Simulation summary

NaGe3P3 (space group Pmc21) by r2SCAN+rVV10 → atomisation energy per atom 3.64 eV atom⁻¹
vacancy-ordered double perovskite Rb2TeBr6 by r²SCAN → atomisation energy per atom 2.49 eV atom⁻¹
Cd1 Eu1 Ge1 S4 (space group Ama2, orthorhombic) by r2SCAN+rVV10 → atomisation energy per atom 4.03 eV atom⁻¹